{"formula": "Ni2CdZnSe4", "sg": "I-42m", "xc": "DFT-r2SCAN", "unit cell volume [Å³]": 348.6, "number of formula units Z": 2}
{"formula": "B1 hafnium(III) nitride", "xc": "MS2", "unit cell volume (8 atoms) [Å³]": 90.92}